Calculated properties

r²SCAN gives the H–Y complex (Hᵢ–Y_{Hf}) in m-hafnium(IV) oxide a binding energy of the complex for Y_{Hf}¹⁻ + Hᵢ¹⁺ -> (Y_{Hf}–Hᵢ)⁰ (> 0 is attractive) of 0.39 eV and a binding energy of the complex for Y_{Hf}¹⁻ + Hᵢ¹⁻ -> (Y_{Hf}–Hᵢ)²⁻ (> 0 is attractive) of -0.07 eV.